Calculated properties

According to AM05, AlB2-type VB2 (P6/mmm) has a volume of the unit cell of 22.97 Å³ and a number of formula units Z of 1.
At the HSE06 hybrid DFT level, Ba2IrZnN (P4/mmm) shows a volume of the unit cell of 126.8 Å³, a number of atoms in the cell of 5 and a volume per atom of 25.35 Å³.
According to r2SCAN+U+rVV10, KSr2MnBr8 (P2/m) has a volume of the unit cell (Z = 1) of 412.8 Å³.
According to DFT (PBEsol), LuAg$_5$ (C2/m) has a volume of the unit cell (Z = 2) of 215.8 Å³.
According to GFN1-xTB (tight binding), IrRu8 (I4/mmm) has a volume of the unit cell (18 atoms) of 254.2 Å³.
According to DFT (PBEsol), InBAs$_2$ (R3m) has a volume of the unit cell (hexagonal axes, Z = 3) of 245.0 Å³.
According to DFT (PBEsol), CdMg$_2$S$_3$ (P3m1) has a volume of the unit cell of 139.6 Å³ and a number of atoms in the cell of 6.
At the WC level, Y$_2$Si$_3$N$_4$O$_3$ melilite shows a volume of the unit cell of 281.3 Å³ and a number of atoms in the cell of 24.
According to SOGGA, CuVO3 (Cmcm) has a volume of the unit cell (20 atoms) of 272.7 Å³.
According to r2SCAN+D4, AsF$_5$ (Pmmn) has a volume of the unit cell (12 atoms) of 170.0 Å³.
According to r2SCAN meta-GGA, Ge2SnZrO6 (Fm-3m) has a volume of the unit cell of 534.4 Å³, a number of formula units Z of 4 and a volume per atom of 13.36 Å³.
According to r2SCAN meta-GGA, NaPa2UO8 (F222) has a volume of the unit cell of 614.4 Å³, a number of atoms in the cell of 48 and a volume per atom of 12.80 Å³.